Calculated properties

ordered Mg₀.₂₅Cd₀.₇₅O (Cmmm, #65) by r²SCAN -> S_vib at 50 K 3.4 J/(mol K), S_vib at 100 K 13.6 J/(mol K), S_vib at 200 K 34.4 J/(mol K), S_vib at 298 K 50.4 J/(mol K), S_vib at 600 K 82.6 J/(mol K), S_vib at 1000 K 107.4 J/(mol K)
Sr₂GeTe₂S₂ (P2₁/m, #11) by r²SCAN+rVV10 -> S_vib at 50 K 49.7 J/(mol K), S_vib at 100 K 118.3 J/(mol K), S_vib at 200 K 215.6 J/(mol K), S_vib at 298 K 280.0 J/(mol K), S_vib at 600 K 398.3 J/(mol K), S_vib at 1000 K 486.5 J/(mol K)
Zr₄RhSi (I422, #97) by r²SCAN -> ΔE_hull 28 meV per atom, cohesive energy Ec 6.16 eV per atom, total DOS at the Fermi energy 0.74 per eV per atom, band-structure Sommerfeld coefficient γ_band 10.50 mJ/(mol K²), D_calc 7.04 g/cm³
Pt2ScInTe5 (C2/m) by PET-MAD, harmonic, on a structure that the potential relaxed and DFT didn't -> ω_upper/ω_lower of the lowest phonon gap (MLIP, 1 if none) 1.04, zero-point vibrational energy (ZPVE) from a machine-learning interatomic potential 21.0 meV per atom, vibrational entropy at 298 K from a machine-learning potential 388.8 J/(mol K)